[rVV10] Sc2CF2 (space group P-3m1): unit-cell volume (5 atoms) = 63.12 Å³, volume per atom = 12.62 Å³
[r2SCAN] In2Rh (space group P4/mmm, no. 123): unit cell volume = 63.30 Å³, number of formula units Z = 1, volume per atom = 21.10 Å³
[MACE-MPA-0 (machine-learned potential)] Hg4ZnSe2Te3 (space group R3m): cell volume (hexagonal axes) = 993.2 Å³, number of formula units Z = 3
[r2SCAN] ZrTa2C2 (space group R-3m): unit cell volume (hexagonal axes) = 202.7 Å³, number of formula units Z = 3, volume per atom = 13.51 Å³
[PBEsol] TiSiC2 (space group P3m1, no. 156): volume of the unit cell = 46.00 Å³, number of atoms in the cell = 4
[r2SCAN] PtIr6Mg4As6 (space group Im-3m, no. 229): cell volume = 544.7 Å³, number of atoms in the cell = 34
[MACE-MPA-0+D3(BJ) (machine-learned potential)] AlBi2Ca2BO8 (space group Cm, no. 8): conventional cell volume (Z = 2) = 384.9 Å³
[r2SCAN+rVV10] Al2HgSiSe4S2 (space group P-4, no. 81): unit cell volume (20 atoms) = 484.8 Å³